Simulation summary

According to DFT-PBE, tetrairon nitride in #221 has a magnetic moment per formula unit of 9.93 μB.
According to r²SCAN+U, GeNiO4Zn in #74 has a magnetic moment per formula unit of 0.00 μB.
According to DFT-r2SCAN, SrAuSnF7 in P1 has a magnetic moment per formula unit of 0.07 μB.
According to DFT-r2SCAN, Pb3Pt in #148 has a magnetic moment per formula unit of 0.00 μB.
At the DFT-PBE level, LiMn2NaTe4 in #6 (remark: another spin order may be lower) shows a magnetic moment per formula unit of 8.05 μB.
At the r²SCAN+rVV10 level, MgZn2P2 in P42/nmc shows a magnetic moment per formula unit of 0.00 μB.
At the LAK level, Mn3Si in Pm-3n (remark: other calculations of this phase find no net moment) shows a magnetic moment per formula unit of 11.33 μB.
According to r²SCAN+rVV10, Na3CuF4 in Cm has a magnetic moment per formula unit of 0.00 μB.
At the DFT-r2SCAN level, AgMnSe2 in #8 shows a magnetic moment per formula unit of 4.0 μB.
At the DFT-r2SCAN level, B2Cu2SeTe3 in #5 shows a magnetic moment per formula unit of 0.00 μB.
At the AM05 level, Al5CoMn4 in #123 (remark: other calculations of this phase find no net moment) shows a magnetic moment per formula unit of 9.02 μB.
At the DFT-r2SCAN level, N6Sn3Y2 in #12 shows a magnetic moment per formula unit of 0.00 μB.
At the DFT-r2SCAN level, N3ScW in #148 shows a magnetic moment per formula unit of 0.00 μB.
According to DFT-r2SCAN, CsK3 in #194 (remark: the magnetic order is undecided) has a magnetic moment per formula unit of 0.50 μB.
According to DFT-r2SCAN, InMn2Zr2 in #65 has a magnetic moment per formula unit of 7.69 μB.
At the DFT-r2SCAN level, brownmillerite-type AlCa2MnO5 shows a magnetic moment per formula unit of 4.00 μB.
At the PBE+U level, Na2VWO6 in Pnn2 (remark: another spin order may be lower) shows a magnetic moment per formula unit of 1.0 μB.
At the DFT-PBE level, FeTe2Y6 in #189 shows a magnetic moment per formula unit of 0.58 μB.
At the DFT-PBEsol level, C2Fe3Ga in #194 (remark: another spin order may be lower) shows a magnetic moment per formula unit of 2.11 μB.
At the DFT-PBEsol level, Cu3Pt2Rh in #123 (remark: another spin order may be lower) shows a magnetic moment per formula unit of 0.74 μB.
According to r²SCAN+rVV10, MnNiS2 in #122 has a magnetic moment per formula unit of 3.0 μB.
At the r²SCAN+rVV10 level, BiI3-type americium triiodide shows a magnetic moment per formula unit of 6.0 μB.
According to r²SCAN+rVV10, K2AgTaS4 in Fddd has a magnetic moment per formula unit of 0.00 μB.
According to DFT-r2SCAN, Zn3InGaN4 in Pca21 has a magnetic moment per formula unit of 0.00 μB.
According to r²SCAN+rVV10, Hg2Te8Zr3 in #166 has a magnetic moment per formula unit of 0.00 μB.
According to DFT-r2SCAN, Al3Hf2Zn in #166 has a magnetic moment per formula unit of 0.00 μB.
At the DFT-r2SCAN level, Ag2AlF6 in P21/c shows a magnetic moment per formula unit of 1.00 μB.
At the DFT-r2SCAN level, Ba2In2N4Sn in #11 shows a magnetic moment per formula unit of 0.00 μB.
At the DFT-r2SCAN level, sodium orthoplumbate in #2 shows a magnetic moment per formula unit of 0.00 μB.
At the DFT-r2SCAN level, C3SiV6 in #11 shows a magnetic moment per formula unit of 0.00 μB.
According to DFT-r2SCAN, IrMo2O6 in #164 (remark: not the ground state) has a magnetic moment per formula unit of 3.95 μB.
According to HISS, Co2NbV in #123 has a magnetic moment per formula unit of 3.47 μB.